Simulation summary

RuCuBi2O6 [R3] (at 6 GPa) was studied in HSE06 (remark: not the ground state), where its net magnetic moment equals 0.3 μB per atom.
Ti2Co5SiB2 [P4/mbm] was studied in r²SCAN, where its net magnetic moment equals 0.3 μB per atom.
tetragonal Sn$_{2}$NiCo$_{3}$ [P4/mmm] was studied in r²SCAN, where its net magnetic moment equals 0.8 μB per atom.
cubic W$_{7}$Sc [Im-3m] was studied in r²SCAN, where its net magnetic moment equals 0.0 μB per atom.
Within vdW-DF3-opt2, orthorhombic VOCl [Pmmn] (remark: in its own antiferromagnetic order) is found to have a net magnetic moment of 0.0 μB per atom.
Within r2SCAN+U, monoclinic Co$_{8}$O$_{16}$TeAs$_{2}$ [P2$_{1}$/c] is found to have a net magnetic moment of 0.0 μB per atom.
trigonal OsCoRaO$_{6}$ [P312] was studied in r2SCAN+U, where its net magnetic moment equals 0.0 μB per atom.
monoclinic Ti$_{8}$K$_{3}$O$_{17}$ [Cm] was studied in r2SCAN+U, where its net magnetic moment equals 0.0 μB per atom.
BaCuCrS3 [P21/m] was studied in r²SCAN, where its net magnetic moment equals 0.0 μB per atom.
Within r²SCAN, orthorhombic Ca$_{2}$Si is found to have a net magnetic moment of 0.0 μB per atom.
orthorhombic VSr$_{3}$Sb$_{3}$ [Cmce] was studied in HSE06 (remark: the magnetic order is undecided), where its net magnetic moment equals 0.1 μB per atom.
Within r²SCAN, Fe2Ge [P-62m] is found to have a net magnetic moment of 1.5 μB per atom.
Within OFR2, L21 AlCo$_{2}$Ta (+1% biaxial strain in the (110) plane) is found to have a net magnetic moment of 0.5 μB per atom. Experiment gives unstrained AlCo2Ta (L2_1, Fm-3m) a saturation moment per atom of 0.375 μB.
Within PBEsol, FeCoNi6 [Cmcm] (-0.5% biaxial strain in the (010) plane) is found to have a net magnetic moment of 1.0 μB per atom.
hexagonal FeSi [P6$_{3}$/mmc] (started as NiAs type) was studied in WC (remark: doubtful), where its net magnetic moment equals 0.2 μB per atom. Experiment gives FeSi (phase not stated) a saturation moment per atom of 0.1 μB (5 K, disordered alloy, per Fe atom, magnetisation measurements).
tetragonal Au$_{4}$VSc [P4/mmm] was studied in r²SCAN, where its net magnetic moment equals 0.0 μB per atom.